Formula & Space group & Case & Functional & Remark & Result \\
\hline
ReIn$_6$O$_{12}$ & R$\bar{3}$, No. 148 & - & r2SCAN & - & largest atomic moment 0.43 μB; magnetisation 0.00 T; lead of parallel spins over the best other order -1 meV per magnetic atom \\
Rh4CuZn5 & P4/mmm & - & r2SCAN & - & unscreened plasma energy of free electrons 5.91 eV; least unscreened plasma energy over polarisations 5.04 eV; lowest plasmon 18.09 eV; plasmonic quality −ε1/ε2 at 633 nm 0.20; sunlight absorbed by an opaque piece 36 %; daylight through a 10 nm film 26 % \\
BiMnSe$_2$Br & Pnma, No. 62 & - & HSE06 & not the ground state & computed band gap 1.88 eV \\
In$_4$SeS$_5$ & Pmmn, No. 59 & conduction electrons & HSE06+SOC & - & Seebeck coefficient at 900 K (doping 1e+18 per cm³) -400 μV/K; Seebeck coefficient at 900 K (doping 1e+19 per cm³) -211 μV/K; Seebeck coefficient at 900 K (doping 1e+20 per cm³) -77 μV/K \\
InHfSc & I4mm, No. 107 & - & r2SCAN & - & nearest neighbours (Hf–In) 3.11 Å; nearest neighbours (Sc–Hf) 3.11 Å \\
ZnMnO2 & I-42d & - & r2SCAN+U & - & gap slope with pressure 5.5 meV/GPa; computed gap slope with log volume -0.74 eV; computed least direct gap slope with log volume -0.74 eV; log moment slope with log volume 0.15; hydrostatic bulk modulus 134 GPa \\
Zn$_4$Li$_{10}$O$_9$ & P4$_2$/nmc, No. 137 & under biaxial strain of +0.5% in the (001) plane & r2SCAN+D3(BJ)-ATM & - & computed band gap 2.96 eV \\
Ga$_2$Pt$_2$FeMnTi$_2$ & P$\bar{4}$m2, No. 115 & - & r2SCAN & - & sizes of spin moments (with spin-orbit coupling, Mn) 3.65 μB; sizes of spin moments (with spin-orbit coupling, Fe) 2.36 μB; net spin moment (with spin-orbit coupling) 1.83 μB per formula unit \\